Simulation summary

Formula & Space group & Functional & Remark & Hole effective mass (harmonic mean over directions) [m₀] \\
\hline
Au2CaSnSe2Te2 & C2 & r2SCAN & - & 0.831 \\
BaZrV2O8 & P-3m1 & HISS+SOC & doubtful & 1.902 \\